At the r²SCAN level, Nb5Ga2Ge (I4/mcm) shows a colour CIELAB (L*) of 78, a colour CIELAB (a*) of 0.00, a colour CIELAB (b*) of 1 and a colour CIELAB (C*) of 1. According to r²SCAN, N11P6Rb3 (P4132, #213) has a highest polar longitudinal frequency of 1257 cm-1. According to Stillinger-Weber (force field), CdHgSSe (R3m, #160) has a bulk modulus of 58 GPa. At the Boltzmann equation in r2SCAN level, MgNa2O4Si (Pc, #7) shows a share of the lattice thermal conductivity that is tunnelling between modes at 300 K by the Boltzmann equation in r2SCAN of 8.29 %, a ratio of the lattice thermal conductivity in r2SCAN at 300 K in the best direction to that in the worst of 1.48, a lattice thermal conductivity in r2SCAN at 300 K in the worst direction of 5.01 W/(m K), a mean width of the phonons, as a share of their frequency, in r2SCAN at 300 K of 2.2 % and a mean lattice thermal conductivity at 300 K by the Boltzmann equation in r2SCAN of 6.06 W/(m K). According to HSE06+BSE, YVO4 (yttrium orthovanadate) (I41/amd, #141) (at 1.5 GPa) has a binding energy of the lowest direct exciton of 1.056 eV, an energy of the lowest bright exciton of 3.954 eV and a refractive index at 589 nm with excitons of 2.122. In experiments on YVO4 (tetragonal, I41/amd) at ambient pressure, the refractive index is 2.1 (single crystal, average index). According to r2SCAN+rVV10, monolayer GaSe on Cr(100) (remark: the sheet didn't stay whole) has a unrelaxed work of separation of 4.493 J/m², a spacing of 1.802 Å, a work function of the contact of 4.141 eV and a change of vacuum level on adding the sheet of 0.859 eV. According to r²SCAN, CaCs2F6Na (Fm-3m, #225) has a magnetisation of 0.063 T and a spin polarisation at Fermi level of -100 %. At the r²SCAN level, La3Pd2Pt7 (R-3m, #166) shows a plasma frequency of 2.93 eV, a rms Fermi velocity of 3.06 ×10⁵ m/s, a resistivity times mean free path of 19.3 ×10⁻¹⁶ Ω m², a lowest plasma frequency of 2.17 eV, a highest plasma frequency of 3.24 eV and a resistivity times mean free path along best axis of 16.5 ×10⁻¹⁶ Ω m².